Simulation summary

r²SCAN+rVV10 gives C5H12CuIN2S [#2] an n-type DOS effective mass of 2.3 m_e, a Nc at 300 K of 8.6e+19 cm⁻³, an energy separation between the two lowest conduction bands of 0.07 eV, a hole mass of 4.7 m_e, a density of states effective mass of holes of 5.0 m_e and a NV (300 K) of 2.8e+20 cm⁻³.

r²SCAN+rVV10 gives Fr2RbPuCl6 [Fm-3m] an n-type DOS effective mass of 20 m_e, a Nc at 300 K of 2.2e+21 cm⁻³, a gap to the next-higher conduction band in the same spin channel of 0.00 eV, an E_CBM(opposite spin) − E_CBM of 1.45 eV, a density of states effective mass of holes of 22 m_e and a NV (300 K) of 2.5e+21 cm⁻³.

r2SCAN predicts that PdSb2O6 [#162] has an n-type DOS effective mass of 7.3 m_e, a Nc at 300 K of 5e+20 cm⁻³, a gap to the next-higher conduction band in the same spin channel of 0.15 eV, a hole mass of 8.5 m_e, a density of states effective mass of holes of 22 m_e and a NV (300 K) of 2.5e+21 cm⁻³.

r²SCAN+rVV10 gives Cs4P2Se9 [#15] an n-type DOS effective mass of 2.7 m_e, a Nc at 300 K of 1.1e+20 cm⁻³, an energy separation between the two lowest conduction bands of 0.03 eV, a hole mass of 7.1 m_e, a density of states effective mass of holes of 9.1 m_e and a NV (300 K) of 6.9e+20 cm⁻³.

r2SCAN gives BiCuGe2O6 [C2/c] an n-type DOS effective mass of 1.3 m_e, a Nc at 300 K of 3.9e+19 cm⁻³, an energy separation between the two lowest conduction bands of 0.69 eV, a hole mass of 17 m_e, a density of states effective mass of holes of 17 m_e and a NV (300 K) of 1.7e+21 cm⁻³.

r²SCAN+U predicts that MgMnP2O7 [C2] has an n-type DOS effective mass of 0.55 m_e, a Nc at 300 K of 1e+19 cm⁻³, a gap to the next-higher conduction band in the same spin channel of 0.54 eV, a hole mass of 12 m_e, a density of states effective mass of holes of 11 m_e and a NV (300 K) of 8.8e+20 cm⁻³.

r²SCAN+U+rVV10 predicts that CdMnH2Cl8 [#12] has an n-type DOS effective mass of 3.9 m_e, a Nc at 300 K of 2e+20 cm⁻³, a gap to the next-higher conduction band in the same spin channel of 0.39 eV, an E_CBM(opposite spin) − E_CBM of 1.70 eV, a hole mass of 5.2 m_e and a density of states effective mass of holes of 7.5 m_e.

r²SCAN+rVV10 predicts that CsBa2SnS4Cl [#140] has an n-type DOS effective mass of 0.68 m_e, a Nc at 300 K of 1.4e+19 cm⁻³, an energy separation between the two lowest conduction bands of 0.42 eV, a hole mass of 1.6 m_e, a density of states effective mass of holes of 3.4 m_e and a NV (300 K) of 1.6e+20 cm⁻³.

r²SCAN+rVV10 predicts that BaCa2ZnSe4 [#63] has an n-type DOS effective mass of 0.48 m_e, a Nc at 300 K of 8.4e+18 cm⁻³, an energy separation between the two lowest conduction bands of 0.19 eV, a hole mass of 0.76 m_e, a density of states effective mass of holes of 0.96 m_e and a NV (300 K) of 2.4e+19 cm⁻³.

r²SCAN+rVV10 predicts that fibrous red phosphorus (P) has an n-type DOS effective mass of 2.5 m_e, a Nc at 300 K of 9.8e+19 cm⁻³, an energy separation between the two lowest conduction bands of 0.00 eV, a hole mass of 1.0 m_e, a density of states effective mass of holes of 1.4 m_e and a NV (300 K) of 4.2e+19 cm⁻³. Experiment gives P (black phosphorus, orthorhombic, Cmce) a hole mass of 0.238 m_e (single crystal, cyclotron mass in the a-c plane, field along b).

r2SCAN predicts that Na2YScO4 [#10] has an n-type DOS effective mass of 1.3 m_e, a Nc at 300 K of 3.7e+19 cm⁻³, an energy separation between the two lowest conduction bands of 0.24 eV, a hole mass of 2.5 m_e, a density of states effective mass of holes of 4.3 m_e and a NV (300 K) of 2.2e+20 cm⁻³.

r²SCAN+rVV10 predicts that RaCl2 [Fm-3m] has an n-type DOS effective mass of 0.38 m_e, a Nc at 300 K of 5.8e+18 cm⁻³, an energy separation between the two lowest conduction bands of 1.29 eV, a hole mass of 2.1 m_e, a density of states effective mass of holes of 12 m_e and a NV (300 K) of 1.1e+21 cm⁻³.

r²SCAN+rVV10 predicts that BaMgSe2 [#63] has an n-type DOS effective mass of 0.48 m_e, a Nc at 300 K of 8.3e+18 cm⁻³, an energy separation between the two lowest conduction bands of 0.88 eV, a hole mass of 0.76 m_e, a density of states effective mass of holes of 1.4 m_e and a NV (300 K) of 3.9e+19 cm⁻³.

r2SCAN predicts that Ca2PbZrO6 [#146] has an n-type DOS effective mass of 1.5 m_e, a Nc at 300 K of 4.7e+19 cm⁻³, an energy separation between the two lowest conduction bands of 2.89 eV, a hole mass of 4.5 m_e, a density of states effective mass of holes of 14 m_e and a NV (300 K) of 1.3e+21 cm⁻³.

r2SCAN gives Ba5Os3O15Cl [P63cm] an n-type DOS effective mass of 13 m_e, a Nc at 300 K of 1.2e+21 cm⁻³, a gap to the next-higher conduction band in the same spin channel of 0.00 eV, an E_CBM(opposite spin) − E_CBM of 0.03 eV, a hole mass of 35 m_e and a density of states effective mass of holes of 13 m_e.

r²SCAN+rVV10 predicts that Cs4AgI3 [#65] has an n-type DOS effective mass of 2.4 m_e, a Nc at 300 K of 9.2e+19 cm⁻³, an energy separation between the two lowest conduction bands of 0.30 eV, a hole mass of 4.1 m_e, a density of states effective mass of holes of 6.6 m_e and a NV (300 K) of 4.3e+20 cm⁻³.

r2SCAN gives MgMnMo2N4 [P2/c] an n-type DOS effective mass of 5.5 m_e, a Nc at 300 K of 3.3e+20 cm⁻³, a gap to the next-higher conduction band in the same spin channel of 0.00 eV, a hole mass of 1.3 m_e, a density of states effective mass of holes of 1.3 m_e and a NV (300 K) of 3.9e+19 cm⁻³.

r²SCAN+U gives TlSnVF6 [P1] an n-type DOS effective mass of 13 m_e, a Nc at 300 K of 1.1e+21 cm⁻³, a gap to the next-higher conduction band in the same spin channel of 1.12 eV, an E_CBM(opposite spin) − E_CBM of 1.22 eV, a hole mass of 14 m_e and a density of states effective mass of holes of 10 m_e.

r²SCAN+rVV10 predicts that KGaBr6 [#1] has an n-type DOS effective mass of 6.7 m_e, a Nc at 300 K of 4.3e+20 cm⁻³, an energy separation between the two lowest conduction bands of 1.64 eV, a hole mass of 7.0 m_e, a density of states effective mass of holes of 9.9 m_e and a NV (300 K) of 7.8e+20 cm⁻³.

r²SCAN+rVV10 gives CsLaCdS3 [#63] an n-type DOS effective mass of 0.37 m_e, a Nc at 300 K of 5.7e+18 cm⁻³, an energy separation between the two lowest conduction bands of 0.32 eV, a hole mass of 2.9 m_e, a density of states effective mass of holes of 8.3 m_e and a NV (300 K) of 6e+20 cm⁻³.

r²SCAN+U predicts that kotoite-type Mn3(BO3)2 has an n-type DOS effective mass of 0.48 m_e, a Nc at 300 K of 8.3e+18 cm⁻³, a gap to the next-higher conduction band in the same spin channel of 0.88 eV, a hole mass of 7.0 m_e, a density of states effective mass of holes of 12 m_e and a NV (300 K) of 1.1e+21 cm⁻³.

r²SCAN+rVV10 gives NaCuZrCl6 [#163] an n-type DOS effective mass of 17 m_e, a Nc at 300 K of 1.7e+21 cm⁻³, an energy separation between the two lowest conduction bands of 0.00 eV, a density of states effective mass of holes of 39 m_e, a NV (300 K) of 6e+21 cm⁻³ and a splitting of the top two valence bands of 0.00 eV.

r²SCAN+rVV10 gives C16H16N2OS [#2] an n-type DOS effective mass of 4.0 m_e, a Nc at 300 K of 2e+20 cm⁻³, an energy separation between the two lowest conduction bands of 0.15 eV, a hole mass of 17 m_e, a density of states effective mass of holes of 9.0 m_e and a NV (300 K) of 6.8e+20 cm⁻³.

r2SCAN gives Ag2PS3 [#19] an n-type DOS effective mass of 1.2 m_e, a Nc at 300 K of 3.4e+19 cm⁻³, an energy separation between the two lowest conduction bands of 0.00 eV, a hole mass of 2.4 m_e, a density of states effective mass of holes of 6.3 m_e and a NV (300 K) of 4e+20 cm⁻³.